Calculated properties

- erbium cobalt bromide (Er6CoBr10) (P-1): r²SCAN+rVV10 elastic stiffness constant C45 2.6 GPa, elastic stiffness constant C46 -1.4 GPa, elastic stiffness constant C56 -0.4 GPa
- hafnium pentatelluride (Cmcm): r²SCAN+rVV10 elastic stiffness constant C44 1.8 GPa, elastic stiffness constant C55 35.8 GPa, elastic stiffness constant C66 6.4 GPa
- MnCoCuZn (F-43m): r²SCAN elastic stiffness constant C11 176 GPa, elastic stiffness constant C12 123 GPa, elastic stiffness constant C44 121 GPa
- Nb2SiTe4 (P-1): r²SCAN+rVV10 elastic stiffness constant C44 19.7 GPa, elastic stiffness constant C55 65.2 GPa, elastic stiffness constant C66 13.9 GPa, elastic stiffness constant C14 7.7 GPa, elastic stiffness constant C15 0.8 GPa, elastic stiffness constant C16 -2.8 GPa
- CuS2O5 (C2/c): r²SCAN+rVV10 elastic stiffness constant C44 12.1 GPa, elastic stiffness constant C55 16.0 GPa, elastic stiffness constant C66 8.7 GPa, elastic stiffness constant C15 4.3 GPa, elastic stiffness constant C25 -13.5 GPa, elastic stiffness constant C35 -10.4 GPa
- C2H4CdCl2N4 (P21/c): r²SCAN+rVV10 elastic stiffness constant C46 -4.2 GPa
- chromium manganese phosphide (Cr3Mn3P2) (C2): r²SCAN elastic stiffness constant C11 180 GPa, elastic stiffness constant C12 7.7 GPa, elastic stiffness constant C13 40.3 GPa, elastic stiffness constant C22 132 GPa, elastic stiffness constant C23 41.8 GPa, elastic stiffness constant C33 195 GPa
- intermetallic Mn5Co (C2/m): r²SCAN elastic stiffness constant C44 106 GPa, elastic stiffness constant C55 81.9 GPa, elastic stiffness constant C15 -21.9 GPa, elastic stiffness constant C25 -1.6 GPa, elastic stiffness constant C35 26.5 GPa